| Crystal | Symmetry | Theory | Total magnetic moment per atom [μB/atom] |
|---|---|---|---|
| AgHgVO4 | Imma | r²SCAN+U | 0.00 |